1. Tb4As3 [I-43d, cubic]: isotropic Eliashberg theory in r2SCAN superconducting temperature by isotropic Eliashberg theory in r2SCAN 4.7 K
2. C12H8Br2HgN4 [P-1, triclinic]: r2SCAN+rVV10 nearest neighbours (C–H) 1.08 Å, nearest neighbours (C–N) 1.16 Å, nearest neighbours (C–C) 1.38 Å, nearest neighbours (Hg–Br) 2.48 Å
3. Zr4NbAu3 [P4/mmm]: r²SCAN states at Fermi level with spin-orbit coupling 0.92 per eV per atom
4. Ir2KAs2 [I4/mmm, tetragonal]: r²SCAN electrons per atom (filled shells, K 3p) 6.0, band centre from the Fermi level (filled shells, K 3p) -15.51 eV, electrons per atom (filled shells, Ir 5d) 7.9, band centre from the Fermi level (filled shells, Ir 5d) -3.70 eV, electrons per atom (filled shells, As 4s) 1.7, band centre from the Fermi level (filled shells, As 4s) -12.18 eV